DFT results

Tm3Sb in P42/n was studied in r2SCAN+rVV10, where its resistivity times mean free path along worst axis equals 62.8 ×10⁻¹⁶ Ω m² and its spin polarisation of current equals -35 %. Within SevenNet-0 (machine-learned potential), tetragonal Sr2Au3AlGe4 in P-4m2, tetragonal (+0.8% uniaxial deformation along [001]) is found to have a volume of 22.0 Å³ per atom. Within r2SCAN+U+rVV10, rhombohedral NiBr2 in R-3m, rhombohedral is found to have a layer net moment of 2 μB per formula unit, a layer thickness between outermost nuclei of 2.87 Å, a layer strain when freed of 0.0 %, a layer spacing in the crystal of 6.13 Å and a shortest contact between layers of 3.89 Å. Within DFT-PBEsol, trigonal KRbTeSe in P3m1, trigonal is found to have an elastic constant C11 of 28.43 GPa, an elastic constant C12 of 16.18 GPa, an elastic constant C13 of 2.53 GPa, an elastic constant C33 of 38.51 GPa and an elastic constant C44 of -2.60 GPa.